formula & symmetry & method & result \\
\hline
Hg2SO4 (mercurous sulfate) & P2/c & LAK & cell volume V 241.4 Å³; number of atoms in the cell 14 \\
NbO2Br (niobium dioxide bromide) & Ama2 & r2SCAN+rVV10 & cell volume V 309.3 Å³; number of atoms in the cell 16 \\
CaS3 & P-421m & PET-OMAD-S (machine-learned potential) & cell volume V (8 atoms) 154.6 Å³ \\
CoMg & Pm-3m & MACE-MPA-0 (machine-learned potential) & cell volume V 28.48 Å³; number of atoms in the cell 2; volume per atom 14.24 Å³ \\